First-principles data

PrPS (Pnma) | r²SCAN (remark: 4f levels left out) | energy above hull 0.0 meV/atom | density 4.99 g/cm³